DFT results

formula & symmetry & theory & result \\
\hline
monoclinic Zn4SSe3 & Cm & GGA-PBEsol & unit-cell volume (16 atoms) 344.4 Å³; volume per atom 21.53 Å³ \\
TiTcSb & I4/mmm & r2SCAN meta-GGA & unit-cell volume (12 atoms) 225.0 Å³; volume per atom 18.75 Å³ \\
tetragonal CuMg2GaSe4 & I-42m & r2SCAN meta-GGA & cell volume (16 atoms) 384.3 Å³ \\
cubic ZrVCr4 & F-43m & HSE06 hybrid DFT & unit cell volume 320.9 Å³; number of atoms in the cell 24 \\
monoclinic SiSe (silicon monoselenide) & C2/m & r2SCAN+rVV10 & volume of the unit cell (Z = 76) 4004 Å³ \\
tetragonal KLaCd2O4 & P4/mmm & SevenNet-0 (machine-learned potential) & conventional cell volume 134.7 Å³; number of atoms in the cell 8; volume per atom 16.84 Å³ \\
monoclinic ZrSnTi2Te8 & C2/m & HSE06+D3(BJ) & volume of the conventional unit cell (24 atoms) 654.6 Å³ \\
MoN & P63/mmc & SevenNet-0 (machine-learned potential) & unit cell volume (Z = 4) 81.79 Å³; volume per atom 10.22 Å³ \\
trigonal SrMg2N2 & P-3m1 & mBEEF & unit cell volume 71.58 Å³; number of atoms in the cell 5 \\
Al2GeSb2 & P-42m & r2SCAN+rVV10 & cell volume V 2229 Å³; number of atoms in the cell 80; volume per atom 27.86 Å³ \\
Sc6Te5 & C2/m & PET-OMat-S (machine-learned potential) & cell volume 570.9 Å³; number of formula units Z 2 \\
orthorhombic Mg3TaS4 & Cmmm & MACE-MPA-0 (machine-learned potential) & cell volume 275.2 Å³; number of formula units Z 2 \\
FeNb2O7 & P1 & r2SCAN+U+rVV10 & unit-cell volume (60 atoms) 796.2 Å³; volume per atom 13.27 Å³ \\
cubic boron arsenide & - & GAM & unit cell volume 109.9 Å³; number of atoms in the cell 8 \\
monoclinic GaAl5P6 & Cm & PET-OMAD-S (machine-learned potential) & unit-cell volume 490.1 Å³; number of formula units Z 2; volume per atom 20.42 Å³ \\
orthorhombic Cu3Al5 & Pmmm & GGA-PBEsol & volume of the unit cell (Z = 1) 111.6 Å³ \\
rhombohedral TiNb5N6 & R32 & SevenNet-l3i5 (machine-learned potential) & volume of the conventional unit cell (hexagonal axes, Z = 3) 394.0 Å³; volume per atom 10.94 Å³ \\
hexagonal KI (potassium iodide) & P63/mmc & MACE-MPA-0 (machine-learned potential) & volume of the unit cell (Z = 2) 187.9 Å³ \\
CsRbHgGeSe4 & I222 & r2SCAN meta-GGA & unit cell volume (16 atoms) 508.6 Å³ \\
FrAg2CuS2 & C2/m & r2SCAN meta-GGA & cell volume V (Z = 2) 372.5 Å³ \\
Li2TaNbO6 & R3 & MACE-MPA-0 (machine-learned potential) & unit cell volume (hexagonal axes, 30 atoms) 350.7 Å³ \\
orthorhombic Ti2MnVPt4 & Cmmm & SevenNet-l3i5 (machine-learned potential) & unit cell volume 240.8 Å³; number of atoms in the cell 16; volume per atom 15.05 Å³ \\
RuIr2 & P-3m1 & r2SCAN meta-GGA & unit-cell volume 41.91 Å³; number of formula units Z 1 \\
trigonal PbZnS2 & P3m1 & GGA-PBE & volume of the conventional unit cell 107.9 Å³; number of atoms in the cell 4 \\